First-principles data

When an a-Hf0.9La0.1O1.95 gate dielectric on 4H-SiC is calculated with r2SCAN (remark: a learned potential made the glass), the ρ (insulator) is 8.592 g/cm³ and the ion-clamped dielectric constant of the insulator is 4.111.

When In2Al2AsSb3 (Pmm2) is calculated with r2SCAN, the softest optical mode frequency at q = 0 (negative if unstable) is 43.65 1/cm.

When Cu5Si2 (Pmmn) is calculated with r2SCAN, the magnetic moment is 0.0 μ_B/atom.

When Sc3AuO (I4/mcm) is calculated with r2SCAN, the absorption cross section per unit volume of a small sphere in water from 400 to 700 nm is 17 μm²/μm³ and the absorption cross section per unit volume of a small sphere in water from 700 to 1350 nm is 5.4 μm²/μm³.

When ErCu(TeO3)2Cl (P21/c) is calculated with r2SCAN+U, the number of electrons in occupied 5d states per Er atom is 1.1, the centroid of the occupied Er 5d PDOS (E_VBM = 0) is -3.45 eV, the number of electrons in occupied 3d states per Cu atom is 9.2, the centroid of the occupied Cu 3d PDOS (E_VBM = 0) is -3.31 eV, the number of electrons in occupied 5s states per Te atom is 1.4 and the centroid of the occupied Te 5s PDOS (E_VBM = 0) is -8.26 eV.

When WMo3S6Te2 (P3m1) is calculated with rVV10 (remark: without LO-TO splitting), the maximum zone-center phonon frequency (no LO-TO splitting) is 430 1/cm.

We ran r2SCAN+U+rVV10 on KNiRuBr6 (P312) and found that its effective mass of electrons is 26.00 mₑ.

We ran r2SCAN with HSE06 band edges on a Ti-site vacancy in pre-perovskite PbTiO3 (I4/m) (under the most favorable growth conditions for the defect) and found that its E_form (EF at midgap) is 2.69 eV.

When a CdSnP2(100)/InN(11-20) junction is calculated with r2SCAN+rVV10, the interfacial work of separation is 1.35 J/m^2, the shortest film–substrate distance is 1.74 Å and the interface dipole potential step ΔV is 0.17 eV.

We ran optPBE-vdW on Nb7Au (P4/mmm) (at 16 gigapascals) and found that its atomic volume is 17 Å^3/atom.

We ran SevenNet-0 (machine-learned potential) on TiPtCu2 (Cmcm) and found that its softest optical mode frequency at q = 0 (negative if unstable) is 47.96 1/cm.

We ran r2SCAN on K2Pd(SO4)2 (P-1) and found that its main component Vzz of the EFG tensor at K is 1.43 ×10²¹ V/m², its EFG asymmetry parameter η at the K site is 0.71, its K quadrupolar coupling magnitude is 2.08 MHz, its highest K NQR frequency is 1.12 MHz, its main component Vzz of the EFG tensor at S is -3.06 ×10²¹ V/m² and its EFG asymmetry parameter η at the S site is 0.71.